Within r2SCAN meta-GGA, BaIn2As2O7 (space group R32) is found to have an average electron effective mass of 1.40 m_0.
Within HSE06 hybrid DFT, rhombohedral YBO3 (space group R-3c) is found to have a computed band gap of 7.04 eV.
Within r2SCAN meta-GGA, hexagonal Ir2HfSn (space group P63/mmc) is found to have a partial DOS of Hf 5d states at EF per eV and Hf atom of 0.57, a partial DOS of Ir 5d states at EF per eV and Ir atom of 0.62, a partial DOS of Sn 5s states at EF per eV and Sn atom of 0.021 and a partial DOS of Sn 5p states at EF per eV and Sn atom of 0.42.
Within r2SCAN meta-GGA, tetragonal LaScZn2 (space group P4/mmm) is found to have a shear modulus of 27.9 GPa, a Young's modulus of 72.8 GPa, a lateral contraction ratio ν of 0.31, a theoretical density of 5.90 g/cc, a bulk modulus B of 62.0 GPa and a Ranganathan–Ostoja-Starzewski anisotropy index of 2.1.
orthorhombic Ba2(CO3)F2 (space group Pbcn) was studied in r²SCAN shifted to the HSE06 gap, where its long-wavelength index of refraction equals 1.62, its electronic dielectric constant equals 2.62, its refractive index n (λ = 589 nm) equals 1.63, its long-wavelength birefringence equals 0.082, its Δn at 589 nm equals 0.086 and its Abbe number equals 70.
Within r²SCAN+rVV10, monoclinic TiVSe4 (space group P2/m) is found to have a stiffness coefficient c44 of 14.9 GPa, a stiffness coefficient c55 of 15.4 GPa, a stiffness coefficient c66 of 38.1 GPa, a stiffness coefficient c15 of -4.8 GPa, a stiffness coefficient c25 of 4.7 GPa and a stiffness coefficient c35 of 0.1 GPa.
hexagonal LiI (space group P63mc) was studied in r²SCAN and r²SCAN+rVV10, where its highest LO frequency of the IR-active modes equals 339 cm-1.
rhombohedral Mg2ScNbO6 (space group R3) (600 K) was studied in r2SCAN meta-GGA, where its frequency ω at which the normalized cumulative κL of 100 nm grains reaches 50% equals 102 cm-1 and its frequency ω at which the normalized cumulative κL of 100 nm grains reaches 90% equals 263 cm-1.